DFT results

* La$_2$Pt$_3$In$_5$ (space group Cmc2$_1$): DFT (r2SCAN) Drude plasma frequency 2.98 eV, Fermi velocity v$_F$ (rms) 3.70 ×10⁵ m/s, product of resistivity and mean free path 22.6 ×10⁻¹⁶ Ω m², ω$_p$,min 1.97 eV, largest intraband plasma frequency 4.18 eV, product of resistivity and electron mean free path along the most favourable axis 12.6 ×10⁻¹⁶ Ω m²
* Nb$_2$Mn$_3$Pt (space group R$\bar{3}$m): DFT (r2SCAN) Drude plasma frequency 1.81 eV, Fermi velocity v$_F$ (rms) 1.42 ×10⁵ m/s, product of resistivity and mean free path 23.4 ×10⁻¹⁶ Ω m², ω$_p$,min 1.78 eV, largest intraband plasma frequency 1.82 eV, product of resistivity and electron mean free path along the most favourable axis 23.2 ×10⁻¹⁶ Ω m²
* Zr$_3$Ir$_2$CuAl$_3$ (space group P$\bar{6}$2m): DFT (r2SCAN) Drude plasma frequency 3.54 eV, Fermi velocity v$_F$ (rms) 4.77 ×10⁵ m/s, product of resistivity and mean free path 23.0 ×10⁻¹⁶ Ω m², ω$_p$,min 1.46 eV, largest intraband plasma frequency 5.78 eV, product of resistivity and electron mean free path along the most favourable axis 9.68 ×10⁻¹⁶ Ω m²
* DyRhBi (space group P$\bar{6}$2m): DFT (r2SCAN) Drude plasma frequency 2.27 eV, Fermi velocity v$_F$ (rms) 2.92 ×10⁵ m/s, product of resistivity and mean free path 30.9 ×10⁻¹⁶ Ω m², ω$_p$,min 2.00 eV, largest intraband plasma frequency 2.73 eV, product of resistivity and electron mean free path along the most favourable axis 21.3 ×10⁻¹⁶ Ω m²